First-principles data

crystal & space group & system & theory & result & lab value \\
\hline
LaCd$_2$SbO$_6$ & R3, no. 146 & - & HSE06 hybrid DFT & formation energy with respect to competing phases 49 meV per atom & - \\
rock-salt magnesium selenide & - & - & DFT (PBE) & E$_{form}$ -1.24 eV atom⁻¹ & formation enthalpy -272 kJ/mol (NaCl type (B1), 298 K) \\
cesium hafnium fluoride CsHfF$_5$ & P4/mmm, no. 123 & - & r2SCAN meta-GGA & mean energy of the filled cesium p states -3.78 eV; F p-band minimum minus Cs p-band maximum -1.04 eV & - \\
alpha-magnesium hydride & P4$_2$/mnm, no. 136 & under +4.5% shear between [001] and [100] & DFT (PBEsol) & B$_0$ 52 GPa & unstrained MgH2 (TiO2 type, P42/mnm): bulk modulus 45 GPa \\
zirconium beryllium carbide Zr$_5$Be$_2$C$_5$ & R$\bar{3}$m, no. 166 & - & r2SCAN meta-GGA & cell volume per atom 11.8 Å^3/atom & - \\
Sr6N2PSb & P4/mmm & - & HSE06@PBE & calculated band-gap energy 1.32 eV & - \\
zirconium tritelluride & P2$_1$/m, no. 11 & - & r2SCAN+rVV10 & lowest plasma frequency ω$_p$ along any direction 0.75 eV; ħω_p (largest principal component) 5.19 eV; rms Fermi velocity 6.24 10⁵ m/s; ρλ product 32.7 10⁻¹⁶ Ω m²; resistivity–mean free path product along the most favorable axis 15.1 10⁻¹⁶ Ω m²; ρλ along the worst axis 308.3 10⁻¹⁶ Ω m² & - \\
yttrium iron silicide YFe$_4$Si$_2$ & Pnnm, no. 58 & - & PBEsol+DMFT at 600 K with a fixed double counting & percentage of magnetic-ion-derived states at the poorer edge of the DMFT gap E$_g$, reported as 0 if E$_g$ is zero or set by a wide band 0.0 %; average long-lived magnetic moment of the Fe atoms from DMFT 1.2 Bohr magnetons & - \\
B3 aluminium phosphide & - & [001] axis strained uniaxially by +2% & DFT (PBEsol) & harmonic mean of the directional hole effective masses 0.343 m_0; elastic strain energy 2.139 meV per atom; longitudinal stress in uniaxial tension (+) or compression (−) 1.739 GPa & - \\
tantalum tungsten nitride Ta$_2$WN$_3$ & P$\bar{6}$2m, no. 189 & - & r2SCAN meta-GGA & E$_{form}$ -1.00 eV atom⁻¹ & - \\
TlOs(PO$_4$)$_2$ & P$\bar{3}$, no. 147 & - & r2SCAN meta-GGA & E$_{form}$ -1.81 eV atom⁻¹ & - \\
AlB2-type yttrium diboride & - & -3.6% (0001) biaxial strain, out-of-plane dimension fixed & WC & average DOS within approximately ±0.2 eV of the Fermi level 0.369 states/eV per atom; average band velocity magnitude at E$_F$ 5.736 10⁵ m/s; elastic strain energy 44.47 meV per atom; ⟨σ$_∥$⟩ (tension positive) -17.76 GPa & - \\
SbAsCl₂F₆ & Pmmn & - & r2SCAN, of the electrons alone & refr. index 1.566; optical anisotropy Δn 0.089 & - \\
Cs-Pd-Tl-Pb compound Cs$_2$Pd$_6$Tl$_3$Pb$_7$ & Pm, no. 6 & (001) face & r2SCAN+rVV10 & E$_{surf}$ 0.33 J/m² & - \\
NiSi2 & Fm-3m & - & DFT (PBEsol) & lowest principal resistivity ρ$_{min}$ at 300 K (phonon scattering only) 11.00 uOhm cm; ρ$_{max}$/ρ$_{min}$ over crystal directions 1.00; electrical resistivity of a square nanowire 8 nm wide at 300 K 21.5 uOhm cm & - \\
BaSr2TeO6 & P21/c & - & r2SCAN meta-GGA & mass density 5.94 g/cm3; formation energy with respect to competing phases 8 meV per atom; cohesion energy 5.05 eV atom⁻¹ & - \\